We ran r2SCAN meta-GGA on La2Ir4GeSi3 [P-4m2] (-1.2% (001) biaxial strain) and found that its relative change in the (001) interplanar spacing is 1.200 %.
When ZrWO4 [Imm2] is calculated with r2SCAN meta-GGA, the heat of formation is -2.8 eV/atom.